Calculated properties

* CrS2 (R-3m): r2SCAN+rVV10 unit cell volume (hexagonal axes, Z = 3) 162.5 Å³
* Ti4V3Mn5 (Amm2): r2SCAN meta-GGA conventional cell volume 340.1 Å³, number of formula units Z 2
* ScNbP (Pnma): GGA-PBEsol volume of the unit cell 199.3 Å³, number of atoms in the cell 12, volume per atom 16.61 Å³
* Ag5Cu3 (P2/m): EAM (force field) unit cell volume (8 atoms) 123.6 Å³
* SrNiF6 (R-3): r2SCAN+U cell volume V (hexagonal axes, Z = 3) 285.1 Å³, volume per atom 11.88 Å³
* InGaNSb (Cm): rVV10 unit cell volume 346.1 Å³, number of atoms in the cell 16
* PtNi3Si2 (P4mm): GGA-PBEsol cell volume 71.48 Å³, number of atoms in the cell 6
* La12YIn3 (P4/mmm): r2SCAN meta-GGA cell volume 542.4 Å³, number of formula units Z 1, volume per atom 33.90 Å³
* Mg4In3H2 (I4/mmm): GGA-PBEsol volume of the unit cell (18 atoms) 321.1 Å³
* BaSrPt2Ga2Sn4 (Amm2): HSE12s volume of the unit cell 492.6 Å³, number of formula units Z 2
* Ga2NP (P3m1): PET-OMAD-S (machine-learned potential) unit-cell volume 185.0 Å³, number of formula units Z 3
* Sc3AlInN5 (P2/m): PET-MAD-S 1.6 (machine-learned potential) cell volume 219.1 Å³, number of atoms in the cell 20
* Li6PbO5 (I4mm): MACE-MPA-0 (machine-learned potential) unit cell volume (Z = 2) 250.2 Å³
* BaNbNO2 (P4mm): DFT-LDA unit cell volume (5 atoms) 69.09 Å³
* magnesium tungstate (P21/c): DFT-LDA unit cell volume 640.6 Å³, number of atoms in the cell 24
* NaCl-type gallium arsenide: GFN1-xTB (tight binding) conventional cell volume (8 atoms) 157.0 Å³, volume per atom 19.62 Å³